At the r2SCAN+rVV10 level, the (001) KBa<sub>3</sub>(CN<sub>2</sub>)(N<sub>3</sub>)F<sub>4</sub> surface [No. 67] shows a surface semilocal ionisation energy of 2.23 eV and a surface semilocal electron affinity of -1.16 eV. At the r2SCAN+rVV10 level, the (010) surface of SrGe7N10 [Pc] (atoms: as cut) shows a surface semilocal ionisation energy of 4.56 eV and a surface semilocal electron affinity of 1.75 eV. At the DFT (r2SCAN) level, the (11-20) surface of rhombohedral Al4C3 [R-3m] shows a surface semilocal ionisation energy of 4.73 eV and a surface semilocal electron affinity of 3.02 eV.